Computed values

Calculations on Sc2SnTe4 in C2/m with r²SCAN+rVV10 yield a unit cell volume (14 atoms) of 438.5 Å³ and a volume per atom of 31.32 Å³.
With DFT-r2SCAN, we obtain for Cu5Au4Zn2 in P2/m, monoclinic a unit cell volume of 158.1 Å³ and a number of formula units Z of 1.